DFT results

[r2SCAN+U] NaBaMoF6 in P312: heat of formation = -3.33 eV/atom
[DFT (r2SCAN)] Rb2PtF6 in P-3m1: heat of formation = -2.39 eV/atom
[r2SCAN+rVV10] monoclinic Li2CaGeCl6 in C2/c: heat of formation = -1.94 eV/atom
[DFT (r2SCAN)] tetragonal Mg4CdS5 in I-4m2: heat of formation = -1.48 eV/atom
[SCAN] 312 MAX phase Ti3GeC2: heat of formation = -0.96 eV/atom
[DFT (r2SCAN)] tetragonal MgTiPt14 in P4/mmm: heat of formation = -0.40 eV/atom
[r2SCAN+rVV10] BaBi3 in C2/m: heat of formation = -0.59 eV/atom
[DFT (r2SCAN)] orthorhombic Ta3W in Cmcm: heat of formation = -0.04 eV/atom